Calculated properties

Q: What does r²SCAN+rVV10 give for MgAg(110) [Pm3̄m] on a Cu₃NbSe₄(110) [P4̄3m] substrate (remark: this method failed a lab check: work of separation)?
A: The separation work is 0.93 J/m2.

Task: estimate the r²SCAN+rVV10 result for SrF₂(110) [Fm3̄m] on a CdTe(110) [F4̄3m] substrate.
Answer: separation work 0.240 J/m2, shortest film–substrate distance 2.22 Å and interfacial dipole -0.867 eV